We ran DFT-r2SCAN on a (001) slab of Cu$_2$In$_5$O$_4$Cl$_4$ (Pmmn, #59) and found that its specific surface energy is 0.02 J m⁻².

When Na4LiCe3Se8 (R-3m) is calculated with r2SCAN+rVV10, the D(E$_F$) is 0.89 per eV per atom.

We ran vdW-DF-cx on CoF2 (P42/mnm) (remark: doubtful: it includes the strain energy of another functional's geometry) and found that its E$_f$ is -1.75 eV/atom. When it is measured, the formation enthalpy is -692 kJ/mol (single crystal, 298 K).

When neutral antisite aluminum on the molybdenum sublattice (8-fold site) in TaWMo$_4$Al$_2$ (R$\bar{3}$m, #166) (32-atom cell) is calculated with r2SCAN+SOC, the density of electronic states g(E) within roughly 0.4 eV on either side of the Fermi level is 0.816 states/eV per atom.

We ran r2SCAN+U on NaCoScCl$_6$ (P$\bar{3}$1c, #163) and found that its mean Na Bader volume is 9.7 Å^3, its mean Co Bader volume is 10.6 Å^3, its mean Sc Bader volume is 9.6 Å^3 and its mean Cl Bader volume is 30.7 Å^3.

When C9H7N7 (Pc) is calculated with r2SCAN+rVV10, the mean C Bader volume is 9.4 Å^3, the mean H Bader volume is 5.0 Å^3 and the mean N Bader volume is 13.6 Å^3.

We ran r2SCAN+U shifted to the HSE06 gap on KUSi$_2$O$_7$ (P4/mbm, #127) and found that its long-wavelength limit of the optical refractive index n$_∞$ is 1.69, its electronic dielectric constant is 2.84, its real part of the complex refractive index at 589 nm is 1.71, its long-wavelength Δn is 0.072, its double refraction for 589 nm light is 0.077 and its reciprocal dispersive power is 38.

When YSi (Cmcm, #63) is calculated with DFT-r2SCAN, the σ$_{abs}$/V for a small spherical nanoparticle in water at λ = 400–700 nm is 14 μm²/μm³ and the σ$_{abs}$/V for a small spherical nanoparticle in water at λ = 700–1350 nm is 7.2 μm²/μm³.

We ran r2SCAN+rVV10 on Li$_4$Sn (P2$_1$3, #198) and found that its E$_f$ is -0.38 eV/atom.

We ran r2SCAN+U on Co3(PO4)2·H2O (P21/c) and found that its B$_0$ is 73 GPa.

When monoclinic double perovskite Sr$_2$CaMoO$_6$ is calculated with DFT-r2SCAN, the single-axis rms displacement u$_{rms}$ (Sr, 298 K) is 0.092 Å, the single-axis rms displacement u$_{rms}$ (Ca, 298 K) is 0.073 Å, the single-axis rms displacement u$_{rms}$ (Mo, 298 K) is 0.062 Å and the single-axis rms displacement u$_{rms}$ (O, 298 K) is 0.096 Å.

We ran r2SCAN+rVV10 with HSE06 band edges on tin incorporated on the indium sublattice in Ag$_2$InGaTe$_4$ (I$\bar{4}$, #82) (in the growth that favours it most) and found that its energy of formation for net charge +1 with the electron chemical potential at the VBM is 0.01 eV, its energy of formation for net charge 0 with the electron chemical potential at the VBM is 0.83 eV and its energy of formation for net charge -1 with the electron chemical potential at the VBM is 1.98 eV.

When a hydrogen interstitial in BaNdGaO$_4$ (P2$_1$2$_1$2$_1$, #19) is calculated with DFT-HSE06 (remark: 4f levels left out), the charge-state transition level (-/+) referenced to the VBM is 3.36 eV and the charge-state transition level (-/+) under the CBM is 2.12 eV.

When Fe$_2$NiRh (I4/mmm, #139) is calculated with DFT-r2SCAN, the reflectance at a wavelength of 450 nm is 60 %, the reflectance at a wavelength of 550 nm is 59 %, the reflectance at a wavelength of 633 nm is 58 % and the reflectance at a wavelength of 650 nm is 58 %.

We ran DFT-HSE06 on interstitial H in LiMg4Os2H13 (P63/mmc) and found that its charge-state transition level (-/+) referenced to the VBM is 2.83 eV and its charge-state transition level (-/+) under the CBM is 1.76 eV.

When WZ GaAs (+1.5% biaxial strain in the (11-20) plane) is calculated with Tersoff (force field), the lowest Γ-point phonon frequency excluding acoustic modes (imaginary reported as negative) is 92.74 cm^-1.

When LiSmTeSe (R3m, #160) (1 + 1 superlattice) is calculated with MVS, the density of electronic states g(E) within roughly 0.4 eV on either side of the Fermi level is 0.956 states/eV per atom, the spin polarization near the Fermi level is 74.11 % and the largest single-site spin moment (m$_{max}$) is 5.110 μ_B.

When 4H-Ge (P63/mmc) (+3% uniaxial strain along [0001], other dimensions held) is calculated with DFT-PBEsol, the strain energy E$_s$ is 9.108 meV per atom and the uniaxial stress (tension positive) is 4.147 GPa.

When Cs$_2$Na$_2$Mg$_4$Sb$_3$As (I4mm, #107) is calculated with DFT-HSE06, the Debye temperature Θ$_D$ from the average sound velocity is 165.2 K.

When GaPbS (R$\bar{3}$m, #166) is calculated with optB88-vdW, the mean atomic volume is 26.6 Å³ per atom.

We ran DFT-r2SCAN on NaLa2GaS5 (Cmc21) and found that its ΔE$_{hull}$ is 27 meV per atom, its cohesive energy is 4.83 eV/atom and its density ρ is 4.34 g/cm3.

When ZrFeGe2 (P4/nmm, tetragonal) is calculated with DFT-r2SCAN, the net spin moment is 0.00 Bohr magnetons per atom.

When Tl$_3$InO$_3$ (P2$_1$/m, #11) is calculated with r2SCAN+rVV10, the ⟨q$_{Bader}$⟩(Tl) is 0.62 e, the ⟨q$_{Bader}$⟩(In) is 1.89 e and the ⟨q$_{Bader}$⟩(O) is -1.25 e.

When Pb$_4$Te$_2$BrCl$_3$ (Cm, #8) is calculated with MS-B86bl, the harmonic average of the effective mass of holes over crystal directions is 0.905 m_e.

We ran r2SCAN+D4 on a (101) slab of ZrTe$_2$Se (P2$_1$/m, #11) and found that its specific surface energy is 0.19 J m⁻².

We ran DFT-r2SCAN on Ni$_2$CoAl (I4/mmm, #139) and found that its electric field gradient (EFG) V$_{zz}$ at nickel nuclei is 1.14 ×10²¹ V/m², its quadrupole asymmetry parameter for nickel is 0.00, its Ni NQCC (absolute value) is 4.46 MHz, its highest NQR transition frequency for Ni is 2.23 MHz, its electric field gradient (EFG) V$_{zz}$ at cobalt nuclei is -3.10 ×10²¹ V/m² and its quadrupole asymmetry parameter for cobalt is 0.00.

When an aluminum vacancy in ZnAl$_2$O$_4$ spinel (Fd$\bar{3}$m, #227) is calculated with DFT-HSE06, the charge-state transition level (3-/2-) referenced to the VBM is 2.20 eV and the charge-state transition level (3-/2-) under the CBM is 3.79 eV.

When Sr$_4$ZnIn$_3$ (P4/mmm, #123) is calculated with DFT-r2SCAN, the B$_0$ is 30 GPa.

When the (110) surface of TaMn2Si (Fm-3m) (8.2 Å film) is calculated with optB86b-vdW, the density of electronic states g(E) within roughly 0.2 eV on either side of the Fermi level is 0.736 states/eV per atom, the spin polarization near the Fermi level is -23.47 % and the largest single-site spin moment (m$_{max}$) is 1.699 μ_B.

We ran DFT-r2SCAN on La$_5$Ag$_3$ (P4/mmm, #123) and found that its La 5d orbital occupancy per atom is 2.3, its La 5d-band center vs. E$_F$ (occupied states) is -1.28 eV, its La 4f orbital occupancy per atom is 0.1, its La 4f-band center vs. E$_F$ (occupied states) is -1.09 eV, its Ag 4d orbital occupancy per atom is 9.7 and its Ag 4d-band center vs. E$_F$ (occupied states) is -5.03 eV.

We ran r2SCAN+rVV10 with HSE06 band edges on tetragonal CuAl$_2$(110) on top of cubic ScF$_3$(100) (remark: this method failed a lab check: a barrier's change between two metals on one substrate) and found that its Schottky barrier height for electrons is 1.19 eV and its Schottky barrier height for holes is 7.60 eV.

When a V_Zn center in La3ZnAlS7 (P6_3, hexagonal) is calculated with r2SCAN with HSE06 band edges, the charge-state transition level (+/2+) referenced to the VBM is 0.77 eV, the charge-state transition level (+/2+) under the CBM is 2.54 eV, the charge-state transition level (0/+) referenced to the VBM is 0.83 eV, the charge-state transition level (0/+) under the CBM is 2.48 eV, the charge-state transition level (2-/0) referenced to the VBM is 1.03 eV and the charge-state transition level (2-/0) under the CBM is 2.28 eV.